Computed values

[r2SCAN] intermetallic FeCo4Sn5 (space group P4/mmm, tetragonal), in the unit cell of FeCo4Al5: density of states within about 0.2 eV of the Fermi level = 0.649 states/eV per atom
[r2SCAN] intermetallic Ti2Ni(010) slab (space group Cmcm, orthorhombic), t_film = 8.6 Å: density of states within about 0.2 eV of the Fermi level = 1.235 states/eV per atom